Computed values

r2SCAN+U+rVV10 gives a (10-14)-oriented calcite-type CMnO3 surface a surface energy of 0.67 J/m2.
r2SCAN+rVV10 predicts that a (110)-oriented Mo3V5 surface in P4/mmm (10.7-Å-thick slab) has a surface energy of 3.04 J/m2.
r2SCAN+SOC predicts that a (001)-oriented GeNbSc surface in P4/nmm (14.8-Å-thick slab) has a surface energy of 1.11 J/m2.
DFT (r2SCAN) predicts that a (001)-oriented NOP surface in Cc has a surface energy of 1.43 J/m2.
DFT (r2SCAN) gives the (11-20) surface of KAsF6 in R-3m (ending in 2 F over KAsF2) a surface energy of 0.12 J/m2.
DFT (r2SCAN) predicts that a (100)-oriented NbPdZr2 surface in P4/mmm (terminated by half a layer of Zr, with NbPd beneath) has a surface energy of 2.17 J/m2.
r2SCAN+rVV10 predicts that a (010)-oriented As3Se6Te surface in P21/m (remark: perhaps lowered by a distortion) has a surface energy of 0.24 J/m2.
r2SCAN+rVV10 predicts that a (0001)-oriented B2CS surface in R3m has a surface energy of 0.15 J/m2.
DFT (r2SCAN) predicts that a (001)-oriented CoGeTe surface in Pbca (Te-terminated, with Co beneath) has a surface energy of 0.76 J/m2.
DFT (r2SCAN) gives a (010)-oriented alpha-CuNb2O6 surface (terminated by half a layer of Cu, with O, O, Nb, O, O, Nb, O, O, Cu and O beneath) a surface energy of 1.02 J/m2.
r2SCAN+rVV10 predicts that a (010)-oriented Hg3S2Se surface in Cc has a surface energy of 0.31 J/m2.
r2SCAN+U predicts that a (001)-oriented Magnéli phase O15Ti8 surface (O-terminated, with Ti2O beneath) has a surface energy of 1.31 J/m2.